Ti2V3B6 (Cmmm) by DFT (r2SCAN) → plasma frequency 3.10 eV, rms Fermi velocity 3.73 ×10⁵ m/s, resistivity times mean free path 20.1 ×10⁻¹⁶ Ω m², lowest plasma frequency 2.30 eV, highest plasma frequency 3.54 eV, resistivity times mean free path along best axis 16.0 ×10⁻¹⁶ Ω m²
Ag2InSnS4 (Pmn21) by r2SCAN+rVV10 → plasma frequency 2.60 eV, rms Fermi velocity 5.81 ×10⁵ m/s, resistivity times mean free path 42.3 ×10⁻¹⁶ Ω m², lowest plasma frequency 0.62 eV, highest plasma frequency 4.39 eV, resistivity times mean free path along best axis 14.9 ×10⁻¹⁶ Ω m²
CaCu5In (I-4m2) by DFT (r2SCAN) → plasma frequency 4.82 eV, rms Fermi velocity 6.31 ×10⁵ m/s, resistivity times mean free path 14.9 ×10⁻¹⁶ Ω m², lowest plasma frequency 4.37 eV, highest plasma frequency 5.03 eV, resistivity times mean free path along best axis 13.8 ×10⁻¹⁶ Ω m²
Y6RhPt5 (Immm) by DFT (r2SCAN) → plasma frequency 5.80 eV, rms Fermi velocity 7.55 ×10⁵ m/s, resistivity times mean free path 11.4 ×10⁻¹⁶ Ω m², lowest plasma frequency 5.44 eV, highest plasma frequency 6.37 eV, resistivity times mean free path along best axis 9.71 ×10⁻¹⁶ Ω m²
Nb2CrRh (P4/mmm) by DFT (r2SCAN) → plasma frequency 4.81 eV, rms Fermi velocity 4.27 ×10⁵ m/s, resistivity times mean free path 9.58 ×10⁻¹⁶ Ω m², lowest plasma frequency 4.31 eV, highest plasma frequency 5.04 eV, resistivity times mean free path along best axis 8.72 ×10⁻¹⁶ Ω m²
ScPt3Al2 (P63/mmc) by DFT (r2SCAN) → plasma frequency 4.23 eV, rms Fermi velocity 6.68 ×10⁵ m/s, resistivity times mean free path 19.6 ×10⁻¹⁶ Ω m², lowest plasma frequency 3.15 eV, highest plasma frequency 4.68 eV, resistivity times mean free path along best axis 16.6 ×10⁻¹⁶ Ω m²
YNiRhGa2 (I-4m2) by DFT (r2SCAN) → plasma frequency 4.83 eV, rms Fermi velocity 5.70 ×10⁵ m/s, resistivity times mean free path 13.0 ×10⁻¹⁶ Ω m², lowest plasma frequency 4.03 eV, highest plasma frequency 6.13 eV, resistivity times mean free path along best axis 8.69 ×10⁻¹⁶ Ω m²
LaRh2SnSb (P4/nmm) by DFT (r2SCAN) → plasma frequency 3.66 eV, rms Fermi velocity 4.56 ×10⁵ m/s, resistivity times mean free path 17.6 ×10⁻¹⁶ Ω m², lowest plasma frequency 2.23 eV, highest plasma frequency 4.20 eV, resistivity times mean free path along best axis 13.4 ×10⁻¹⁶ Ω m²
HfTi6Mn2 (C2/m) by DFT (r2SCAN) → plasma frequency 2.96 eV, rms Fermi velocity 2.52 ×10⁵ m/s, resistivity times mean free path 15.3 ×10⁻¹⁶ Ω m², lowest plasma frequency 1.92 eV, highest plasma frequency 3.81 eV, resistivity times mean free path along best axis 9.23 ×10⁻¹⁶ Ω m²
Sc5Pd2Pt (I4/mcm) by DFT (r2SCAN) → plasma frequency 2.08 eV, rms Fermi velocity 1.74 ×10⁵ m/s, resistivity times mean free path 22.3 ×10⁻¹⁶ Ω m², lowest plasma frequency 1.65 eV, highest plasma frequency 2.26 eV, resistivity times mean free path along best axis 19.4 ×10⁻¹⁶ Ω m²
Y3Ir2Si4 (C2/m) by DFT (r2SCAN) → plasma frequency 3.76 eV, rms Fermi velocity 4.33 ×10⁵ m/s, resistivity times mean free path 16.6 ×10⁻¹⁶ Ω m², lowest plasma frequency 2.22 eV, highest plasma frequency 5.04 eV, resistivity times mean free path along best axis 9.87 ×10⁻¹⁶ Ω m²
Ac3Ni2ScO9 (P-3m1) by r2SCAN+U → plasma frequency 0.84 eV, rms Fermi velocity 2.64 ×10⁵ m/s, resistivity times mean free path 203 ×10⁻¹⁶ Ω m², lowest plasma frequency 0.68 eV, highest plasma frequency 0.91 eV, resistivity times mean free path along best axis 176 ×10⁻¹⁶ Ω m²
Nb5Si3B (P63/mcm) by DFT (r2SCAN) → plasma frequency 3.54 eV, rms Fermi velocity 3.92 ×10⁵ m/s, resistivity times mean free path 16.4 ×10⁻¹⁶ Ω m², lowest plasma frequency 3.37 eV, highest plasma frequency 3.84 eV, resistivity times mean free path along best axis 14.4 ×10⁻¹⁶ Ω m²
Ca6Pd5Pt (Cmmm) by DFT (r2SCAN) → plasma frequency 3.82 eV, rms Fermi velocity 6.17 ×10⁵ m/s, resistivity times mean free path 22.4 ×10⁻¹⁶ Ω m², lowest plasma frequency 3.79 eV, highest plasma frequency 3.84 eV, resistivity times mean free path along best axis 21.2 ×10⁻¹⁶ Ω m²
V5W2Mo5 (C2/m) by DFT (r2SCAN) → plasma frequency 5.67 eV, rms Fermi velocity 5.55 ×10⁵ m/s, resistivity times mean free path 9.07 ×10⁻¹⁶ Ω m², lowest plasma frequency 5.26 eV, highest plasma frequency 5.99 eV, resistivity times mean free path along best axis 8.22 ×10⁻¹⁶ Ω m²
Ba2Mg4Zn3In (P-4m2) by DFT (r2SCAN) → plasma frequency 3.49 eV, rms Fermi velocity 4.81 ×10⁵ m/s, resistivity times mean free path 21.8 ×10⁻¹⁶ Ω m², lowest plasma frequency 2.28 eV, highest plasma frequency 3.96 eV, resistivity times mean free path along best axis 17.4 ×10⁻¹⁶ Ω m²